Zn4HgSeTe4 (P1), +2.4% biaxial strain in the (001) plane / DFT (r2SCAN) / effective mass of electrons 0.08 m0
orthorhombic NiSi₂P₃ (Imm2, no. 44) / DFT (r2SCAN) / bulk modulus K 116 GPa
monoclinic SrCu₂F₆ (strontium copper fluoride) (C2/m, no. 12) / DFT (r2SCAN) / density ρ 4.24 g/cm³ / energy relative to competing phases 41 meV atom⁻¹ / cohesive energy of the solid 4.26 eV atom⁻¹
La₂SiO₅(010) [P2₁/c]/RbDyS₂(10-14) [R-3m] interface / r2SCAN+rVV10 with HSE06 band edges (remark: 4f levels left out) / band offset VBM(La₂SiO₅) − VBM(RbDyS₂) -1.97 eV / band offset CBM(La₂SiO₅) − CBM(RbDyS₂) 1.13 eV